DFT results

Ru2Br5Cl (#38)
functional: r2SCAN+rVV10
minimum ruthenium–chlorine bond distance d_min: 2.35 Å
minimum ruthenium–bromine bond distance d_min: 2.47 Å

BiSc2O3F3 (#157)
functional: r2SCAN+rVV10
modulus of elasticity in shear: 38 GPa
Young's modulus E: 94 GPa

CsHgRuBr6 (#5)
functional: r2SCAN+rVV10
effective mass of electrons: 21.00 m_e

(01-12) Cs3(B12H12)Cl surface (#166), terminated by half a plane of Cs2H4, with H beneath
functional: DFT-r2SCAN
outward displacement of the outermost H atoms relative to the slab centre: 0.04 Å
outward displacement of the outermost Cs atoms relative to the slab centre: -0.41 Å

BaSn2P2 (#166)
functional: r2SCAN+rVV10
Λ at κ_cum/κ_L = 0.5 (r2SCAN phonon BTE, 300 K): 33.8 nm
τ_4ph⁻¹/τ_tot⁻¹ for heat-carrying modes (r2SCAN-BTE, T = 300 K): 21.6 %

LaV3SiBi (#187)
functional: DFT-r2SCAN
maximum on-site magnetic moment: 1.91 μ_B
magnetisation μ_0M: 0.11 T
abs(P(E_F)): 4 %
energy of the lowest non-ferromagnetic order relative to the ferromagnetic state: -122 meV per magnetic atom

PdPt2Ag4 (#166)
functional: DFT-r2SCAN
electronic density of states at the Fermi level N(E_F): 0.40 per eV per atom

NiPd2Cu3 (P4/mmm)
functional: DFT-r2SCAN
electronic density of states at the Fermi level N(E_F): 0.47 per eV per atom

NaHg2UCl6 (Fm-3m)
functional: r2SCAN+U
magnetic moment: 0.10 μB/atom

Ba2Zr3S8 (#12), 600 K
functional: r2SCAN+rVV10
phonon frequency at 50% of cumulative κ_lat (grain size 100 nm): 38 cm^-1
phonon frequency at 90% of cumulative κ_lat (grain size 100 nm): 128 cm^-1

MnHfSb2O8 (#65)
functional: r2SCAN+U
modulus of elasticity in shear: 92.6 GPa
Young's modulus E: 239 GPa
Poisson coefficient: 0.29
mass per unit volume: 6.94 g/cc
B: 185 GPa
universal anisotropy index (5G_V/G_R + K_V/K_R − 6): 1.7

Sr2Pt4In3Sb (P-4m2)
functional: DFT-r2SCAN
unsigned quadrupole coupling constant (QCC) of Sb: 133 MHz
highest NQR transition frequency for Sb: 39.8 MHz